Simulation summary

According to LDA, NiAl [P2₁3] has a volume of the conventional unit cell (8 atoms) of 93.14 Å³.
At the LDA level, WGeSi [I4mm] shows a volume of the conventional unit cell (Z = 2) of 83.98 Å³ and a volume per atom of 14.00 Å³.
At the r²SCAN+rVV10 level, C₁₂H₁₂N₂O₃ [P1̄] shows a cell volume (Z = 2) of 515.0 Å³ and a volume per atom of 8.880 Å³.
According to r2SCAN, CsTi₅Se₈ [C2/m] has a unit cell volume of 633.9 Å³ and a number of atoms in the cell of 28.
According to PET-OMAD-S (machine-learned potential), PbSnSTe [P2₁/m] has a volume of the unit cell of 226.4 Å³, a number of atoms in the cell of 8 and a volume per atom of 28.30 Å³.
At the r2SCAN level, Ba₃YWAs₅ [P1̄] shows a unit cell volume of 1291 Å³ and a number of formula units Z of 4.
According to SevenNet-l3i5 (machine-learned potential), Ba₂ZrTiO₆ [Fm3̄m] has a unit cell volume of 568.0 Å³, a number of formula units Z of 4 and a volume per atom of 14.20 Å³.
At the PET-MAD-S 1.6 (machine-learned potential) level, Na₄SbTaAs₄ [I222] shows a volume of the unit cell (Z = 2) of 561.5 Å³.
At the PBE level, α-PbF2 [Pnma] shows a volume of the unit cell (Z = 4) of 203.6 Å³ and a volume per atom of 16.97 Å³.
At the r²SCAN+U level, Fe₁₁O₁₆ [C222₁] shows a volume of the unit cell (Z = 4) of 1180 Å³ and a volume per atom of 10.93 Å³.
According to Tersoff (force field), GeSi5 [P3m1] has a volume of the unit cell (6 atoms) of 122.6 Å³ and a volume per atom of 20.44 Å³.
At the PBE level, TaCo [Pm3̄m] (remark: not the ground state) shows a unit cell volume (2 atoms) of 29.21 Å³ and a volume per atom of 14.61 Å³.
According to r2SCAN, MgZnVO₄ [Imma] has a unit cell volume (Z = 4) of 291.6 Å³.
At the PET-OMat-S (machine-learned potential) level, Pd3Cd [Pm-3m] shows a unit cell volume (Z = 1) of 65.52 Å³.
According to optB86b-vdW, rock-salt SnP [Fm3̄m] has a unit cell volume of 173.0 Å³ and a number of formula units Z of 4.
According to r2SCAN, DyGaSn [Cmcm] has a cell volume of 284.6 Å³, a number of atoms in the cell of 12 and a volume per atom of 23.72 Å³.
According to r2SCAN, Ti₁₀Ga₆C [P3̄1m] has a cell volume V (Z = 1) of 264.4 Å³.
According to PBEsol, Bi3ScO6 [P3m1] has a conventional cell volume of 141.4 Å³ and a number of formula units Z of 1.
At the SOGGA level, Sr₂Au₄ZnGaIn₂ [C222] shows a cell volume of 447.4 Å³ and a number of atoms in the cell of 20.
At the r²SCAN+U level, TiV₂O₄ [Imma] shows a unit cell volume (28 atoms) of 309.4 Å³.
At the HSEsol level, GeTe [R3̄m] shows a cell volume (hexagonal axes, 12 atoms) of 344.9 Å³.
According to mBEEF, Cd₂Hg₃Se₂Te₃ [Cm] has a unit cell volume of 656.4 Å³ and a number of formula units Z of 2.
At the HSE06 level, Hf₂IrCo₃ [R3̄m] (remark: doubtful: the cells may be in different spin or electronic states, so their differences needn't come from the stated change) shows a cell volume V (hexagonal axes) of 271.7 Å³ and a number of atoms in the cell of 18.
At the r2SCAN level, Ca₃CuZn₃ [C2/m] shows a conventional cell volume of 650.7 Å³ and a number of atoms in the cell of 28.
According to PET-OMat-S (machine-learned potential), SrMgAl₄ [P6/mmm] has a unit-cell volume (6 atoms) of 136.5 Å³ and a volume per atom of 22.75 Å³.
According to HSE06, Hf6C2O [P-31m] has a cell volume V of 143.1 Å³ and a number of formula units Z of 1.
At the HSE06 level, Ca₈Mn₈HfSi₇O₃₂ [Cm] shows a unit cell volume (Z = 2) of 1459 Å³.
At the PBEsol level, ZrO2 [Pca21] shows a volume of the unit cell of 134.8 Å³ and a number of formula units Z of 4.
At the r2SCAN level, Hf₄Pt₃Ag [Pm] shows a unit-cell volume (8 atoms) of 151.6 Å³.
At the r²SCAN+rVV10 level, CsLuMnS3 [Cmcm] shows a volume of the unit cell (24 atoms) of 630.0 Å³.
According to r2SCAN, defect chalcopyrite ZnIn₂Se₄ has a volume of the unit cell of 384.5 Å³ and a number of formula units Z of 2.
According to HSE06, Ni2PtAl5 [Imm2] has a volume of the unit cell (Z = 2) of 214.5 Å³.